First-principles data

At the MPB, on r2SCAN with the gap of HSE06 level, Ta3LaSr2O11 [Immm, No. 71] shows a minimum pitch between two waveguides at 633 nm of 1090 nm.